## Ba4PtZn3 (space group Pmm2)
DFT-r2SCAN results
hull distance: 40 meV atom⁻¹
cohesion energy: 2.65 eV atom⁻¹
DOS at the Fermi level: 0.87 per eV per atom
Sommerfeld parameter γ from the bare DOS at E_F: 16.32 mJ/(mol K²)
ρ: 5.74 g/cm3
ΔE_f with SOC: -0.360 eV atom⁻¹

## SrMgSn (space group Pnma)
PET-OMAD-S (machine-learned potential) results
wavenumber of the lowest-lying optical phonon at the Brillouin zone centre (negative if imaginary): 59.46 cm⁻¹
coefficient of linear expansion at room temperature averaged over the three principal axes: 18.70 10⁻⁶/K
macroscopic Grüneisen parameter at room temperature: 1.443
constant-pressure heat capacity (Cp) at room temperature: 73.83 J/(mol K)
S(298.15 K): 119.43 J/(mol K)